DFT results

Calculations on non-crystalline Zn/W-doped In<sub>2</sub>O<sub>3</sub> (12 cation % Zn and 6 cation % W) with r2SCAN+rVV10 (remark: a learned potential made the glass; this method failed its lab check; its conductivities tend to be low) yield a Allen-Feldman thermal conductivity (600 K) of 0.844 W/(m K).